First-principles data

With PBEsol, we obtain for La2Cu2Al5Ga in Amm2 a mean distance from Al to its 4 nearest neighbours of 2.583 Å.